| compound | space group | theory | result |
|---|---|---|---|
| K2SiH5F | I4mm | r2SCAN | mean Bader effective charge Q_B of K 0.85 e; mean Bader effective charge Q_B of Si 2.92 e; mean Bader effective charge Q_B of H -0.74 e; mean Bader effective charge Q_B of F -0.91 e |
| La3Cu2Sn3 | Cmcm, no. 63 | r2SCAN | mean Bader effective charge Q_B of La 1.32 e; mean Bader effective charge Q_B of Cu -0.50 e; mean Bader effective charge Q_B of Sn -0.98 e |
| MgPdIn2 | Cmcm, no. 63 | r2SCAN | mean Bader effective charge Q_B of Mg 1.54 e; mean Bader effective charge Q_B of Pd -1.43 e; mean Bader effective charge Q_B of In -0.06 e |
| Ni7Pt5 | P1, no. 1 | r2SCAN | mean Bader effective charge Q_B of Ni 0.31 e; mean Bader effective charge Q_B of Pt -0.43 e |
| Eu3Al2P4 | C2/c, no. 15 | r2SCAN | mean Bader effective charge Q_B of Eu 1.39 e; mean Bader effective charge Q_B of Al 2.12 e; mean Bader effective charge Q_B of P -2.10 e |
| Fr3Os2O8 | R-3m, no. 166 | r2SCAN | mean Bader effective charge Q_B of Fr 0.92 e; mean Bader effective charge Q_B of Os 2.42 e; mean Bader effective charge Q_B of O -0.95 e |
| Ca2TaMoO6 | C2/m, no. 12 | r2SCAN+U | mean Bader effective charge Q_B of Ca 1.61 e; mean Bader effective charge Q_B of Ta 2.98 e; mean Bader effective charge Q_B of Mo 1.99 e; mean Bader effective charge Q_B of O -1.37 e |
| Bi2CdCoO6 | P1, no. 1 | r2SCAN+U | mean Bader effective charge Q_B of Bi 2.25 e; mean Bader effective charge Q_B of Cd 1.29 e; mean Bader effective charge Q_B of Co 1.42 e; mean Bader effective charge Q_B of O -1.20 e |
| Zr5Pb3Se | P63/mcm | r2SCAN | mean Bader effective charge Q_B of Zr 1.19 e; mean Bader effective charge Q_B of Pb -1.54 e; mean Bader effective charge Q_B of Se -1.35 e |
| CaMn5Cl12 | C2/m, no. 12 | r2SCAN+U+rVV10 | mean Bader effective charge Q_B of Ca 1.58 e; mean Bader effective charge Q_B of Mn 1.45 e; mean Bader effective charge Q_B of Cl -0.74 e |
| Ti2Co6C | Fm-3m, no. 225 | r2SCAN | mean Bader effective charge Q_B of Ti 1.45 e; mean Bader effective charge Q_B of Co -0.30 e; mean Bader effective charge Q_B of C -1.09 e |
| Mg6In5Ga | C2/m, no. 12 | r2SCAN | mean Bader effective charge Q_B of Mg 1.41 e; mean Bader effective charge Q_B of In -1.40 e; mean Bader effective charge Q_B of Ga -1.49 e |